Simulation summary

| formula | space group | functional | Raman shift of the most intense peak [cm-1] | Raman scattering efficiency of the strongest peak above 50 cm⁻¹ [10⁻⁹ per cm and steradian] | total Raman dS/dΩ (non-LO modes with ω > 50 cm⁻¹) [10⁻⁹ per cm and steradian] | contribution of the strongest Raman mode to the total peak area above 50 cm⁻¹ (without longitudinal optical modes) [%] | maximum zone-center phonon frequency without the nonanalytic correction [cm-1] |
|---|---|---|---|---|---|---|---|
| SbOBr | Pnma | r2SCAN+D4 | 177 | 14344.5 | 19640.3 | 73 | 638 |